Cs4Sb3AsP2 (Cm) by PET-OMat-S (machine-learned potential) → volume of the unit cell 916.9 Å³, number of atoms in the cell 20
Hf3Nb5Ru4 (I4/mmm) by N12 → volume of the unit cell (Z = 2) 406.5 Å³
Ta2NbWCo12 (I4/mmm) by DFT-PBEsol → volume of the unit cell 368.4 Å³, number of atoms in the cell 32
SrPd4Ag (F-43m) by PET-MAD-S 1.6 (machine-learned potential) → volume of the unit cell (Z = 4) 440.8 Å³
WMoS4 (P-6m2) by r²SCAN+D3(BJ) → volume of the unit cell (6 atoms) 107.6 Å³, volume per atom 17.93 Å³
Ti3MoAl8 (Imm2) by EAM (force field) → volume of the unit cell (24 atoms) 410.3 Å³
Hf3TiC4 (R-3m) by DFT (r2SCAN) → volume of the unit cell (hexagonal axes) 286.1 Å³, number of formula units Z 3
LiMg6ScO8 (P4/mmm) by DFT (r2SCAN) → volume of the unit cell (16 atoms) 150.6 Å³, volume per atom 9.410 Å³
C22H16N2O8 (P-1) by r²SCAN+rVV10 → volume of the unit cell (Z = 1) 446.4 Å³
Nb2In (I4/mmm) by WC → volume of the unit cell 113.3 Å³, number of atoms in the cell 6, volume per atom 18.89 Å³
P2O2Te (I4/mmm) by DFT (LDA) → volume of the unit cell (Z = 2) 135.9 Å³
TiZnGe (P-6m2) by DFT-PBEsol → volume of the unit cell (Z = 1) 44.59 Å³, volume per atom 14.86 Å³
Ca2Pt3Cu (R-3m) by DFT (r2SCAN) → volume of the unit cell (hexagonal axes, Z = 3) 324.3 Å³
Hf3GeO8 (P-4m2) by DFT (r2SCAN) → volume of the unit cell (Z = 1) 128.9 Å³
K2Ni4P3 (Amm2) by r²SCAN+rVV10 → volume of the unit cell 347.0 Å³, number of atoms in the cell 18
SrIrNiSb2 (P4/nmm) by SevenNet-l3i5 (machine-learned potential) → volume of the unit cell 222.8 Å³, number of atoms in the cell 10